Calculated properties

| Compound | Space group | Functional | Remark | Result |
|---|---|---|---|---|
| Sc2InAlO6 | P-6m2 | MACE-MPA-0 (machine-learned potential) | - | cell volume 120.6 Å³; number of formula units Z 1 |
| CsRbH4P2O8 | Pm | r2SCAN+D4 | - | cell volume 217.0 Å³; number of atoms in the cell 16 |
| alpha-As2Te3 | - | BLYP | it relaxed far from the starting structure | cell volume (Z = 4) 1312 Å³ |
| Rb2PaSnTe4 | P2/m | r2SCAN+rVV10 | - | cell volume 306.0 Å³; number of atoms in the cell 8 |